Q: What does GFN1-xTB (tight binding) give for orthorhombic SnPbSi2Ge4 in Fmm2, orthorhombic?
A: The unit-cell volume (Z = 4) is 850.2 Å³.

Task: estimate the r2SCAN+rVV10 result for orthorhombic KIn(TeO3)2 in Pnma, orthorhombic.
Answer: unit cell volume (Z = 4) 625.2 Å³ and volume per atom 15.63 Å³

Task: estimate the HSE12s result for orthorhombic Ga2SSe2 in Imm2, orthorhombic.
Answer: volume of the conventional unit cell 244.9 Å³ and number of atoms in the cell 10

Q: What does r2SCAN+rVV10 give for orthorhombic ZrRu2O7 in Pnna, orthorhombic?
A: The cell volume is 448.8 Å³ and the number of atoms in the cell is 40.